TaLaPb$_2$O$_6$ (R$\bar{3}$) was studied in r2SCAN, where its unit-cell volume (hexagonal axes) equals 466.7 Å³ and its number of atoms in the cell equals 30.

Within r2SCAN, Mg$_2$K$_4$Cs$_2$O$_5$ (C2/m) is found to have a cell volume (26 atoms) of 562.1 Å³.

SnSc$_2$Se$_2$S$_2$ (Cm) was studied in PBEsol, where its volume of the conventional unit cell equals 336.9 Å³ and its number of formula units Z equals 2.

sodium auride (Fm$\bar{3}$m) was studied in PBEsol, where its unit cell volume equals 203.5 Å³ and its number of atoms in the cell equals 8.